DFT results

As4 Fe3 Mn1 Sr2 in P4_2/mcm by r²SCAN => energy by which FM order is favored over the best competing order -205 meV per magnetic atom
Hf3 O8 Si1 in Immm by r²SCAN (remark: without LO-TO splitting) => highest-frequency Γ mode without LO–TO splitting 849 1/cm
wurtzite-stannite Cu2HgGeS4 by r2SCAN with spin–orbit coupling (remark: The undoped crystal's own electrons and holes change the coefficient by 10 μV/K or more up to 10¹⁹ per cm³ at 600 K and up to 10²⁰ at 900 K, and the second set's often at heavier doping and lower temperature too. Those values, of which some even have their sign reversed, hang on the gap, and on giving electrons and holes the same relaxation time. r2SCAN usually makes a gap too narrow. HSE06 gives these bands a gap of 1.18 eV) => c-axis electrical conductivity per relaxation time σ/τ of the undoped material at 300 K 0.0018 ×10¹⁸ per Ω m s, c-axis electrical conductivity per relaxation time σ/τ of the undoped material at 600 K 0.16 ×10¹⁸ per Ω m s, c-axis electrical conductivity per relaxation time σ/τ of the undoped material at 900 K 0.84 ×10¹⁸ per Ω m s
Mo1 Nb1 W6 in P4/mmm by r²SCAN => nearest-neighbour bond length d(W–Mo) 2.75 Å, shortest W–W bond length 2.75 Å, nearest-neighbour bond length d(Nb–W) 2.76 Å
C2H5N3O4S2 in P2_12_12_1 by r2SCAN+rVV10 shifted to the HSE06 gap => zero-frequency electronic refractive index 1.71, ε_inf 2.92, n(589 nm) 1.73, birefringence Δn at long wavelengths 0.158, birefringence (λ = 589 nm) 0.176, constringence 37
Ba1 S4 Sn1 Zn1 in Fdd2, S vacancy, Wyckoff position 16b at (0.13, 0.46, 0.88) by r2SCAN+rVV10 with HSE06 band edges (remark: further charges may be stable) => zero-phonon line (ZPL) for electron capture at q = +1 2.48 eV, lattice relaxation energy for electron capture by the +1 charge state 0.75 eV, average phonon energy ⟨ħω⟩ for electron trapping at a defect of charge +1 27 meV, lower bound on the HR factor for electron capture at charge +1 28.1, classical energy barrier to non-radiative electron capture by the defect in charge state +1 1.01 eV, peak photon energy emitted if electron capture by the +1 charge state is radiative 1.74 eV
γ-Ba4Ta2O9 in P6_3/m, under 12 GPa by optPBE-vdW => calculated minimum direct band gap 4.126 eV
Co2 O4 Sr1 in P2_1/m by r2SCAN+U => bulk/shear modulus ratio 1.93, longitudinal elastic wave velocity (vl) 7.03 km/s, transverse speed of sound 3.89 km/s, mean acoustic wave velocity 4.33 km/s, Debye temperature θD 579 K, minimum lattice thermal conductivity 1.7 W/mK